r2SCAN run on Ca4Pd3Pt (P4/mmm) finished: average volume per atom = 21.3 Å³/atom
r2SCAN run on Pt7InB2 (C222) finished: average volume per atom = 14.4 Å³/atom